Task: estimate the r2SCAN meta-GGA result for AuRhF6 (R-3).
Answer: depth of the opposite-spin VBM below the overall VBM 0.08 eV and spin splitting between the conduction band edges 1.71 eV